Calculations on Rb3CuNi2F9 (space group C2/m) with r²SCAN+U yield an energy separation to the next valence band of the same spin of 0.43 eV. With r²SCAN+U+rVV10, we obtain for TlAgFeCl5 (space group C2/c) an energy separation to the next valence band of the same spin of 0.02 eV. Calculations on monoclinic Tl2Np2HfS6 (space group C2/m, No. 12) with r²SCAN+rVV10 yield an energy separation to the next valence band of the same spin of 0.00 eV. With r²SCAN+U, we obtain for monoclinic TaWO5 (space group C2/c, No. 15) an energy separation to the next valence band of the same spin of 0.00 eV. Calculations on NiSnBr6 (space group P-31c) with r²SCAN+U+rVV10 yield an energy separation to the next valence band of the same spin of 0.00 eV. Calculations on Sr3CoRuO6 (space group C2/c) with r²SCAN+U yield an energy separation to the next valence band of the same spin of 0.00 eV. Calculations on monoclinic FeTh2S5 (space group C2/c, No. 15) with r²SCAN yield an energy separation to the next valence band of the same spin of 0.30 eV. With r²SCAN+rVV10, we obtain for monoclinic RbLi3Np2S6 (space group C2/m, No. 12) an energy separation to the next valence band of the same spin of 0.03 eV. Calculations on monoclinic Cu4FeGe2S7 (space group C2, No. 5) with r²SCAN yield an energy separation to the next valence band of the same spin of 0.02 eV. With r²SCAN, we obtain for monoclinic GdO(OH) (gadolinium oxyhydroxide) (space group P21/m, No. 11) an energy separation to the next valence band of the same spin of 0.29 eV. With r²SCAN+U+rVV10, we obtain for monoclinic KTl2WCl8 (space group P2/m, No. 10) an energy separation to the next valence band of the same spin of 0.11 eV. Calculations on monoclinic YCuF5 (space group C2/c, No. 15) with r²SCAN yield an energy separation to the next valence band of the same spin of 0.64 eV.